1. Cd3 O2 Zn1 Zr8 (P1): r2SCAN volume of the conventional unit cell 265.5 Å³, number of formula units Z 1